Simulation summary

Sc5Si3 (P63/mcm), Bi substituting for Sc (8-fold site), 3.33% Bi; TM; near-Fermi-level density of states (DOS, window half-width ≈ 0.4 eV) 0.668 states/eV per atom
beta-RbMnCl<sub>3</sub>·2H<sub>2</sub>O; HSE06; calculated minimum direct band gap 5.29 eV